{"compound": "CdHg2MgSe4", "space_group": "P3m1", "system": "P3m1 order with 40% unlike pairs", "method": "DFT-HSE06", "ΔE relative to the P3m1 ordered structure (20% unlike pairs) [meV/atom]": 2.073}